Within DFT (r2SCAN), ReSi₁₈N₃₀H₁₁ (P1, #1) is found to have a magnetic moment per formula unit of 0.00 μB.
NiVSe₄ (P2/m, #10) was studied in r2SCAN+rVV10, where its magnetic moment per formula unit equals 1.38 μB.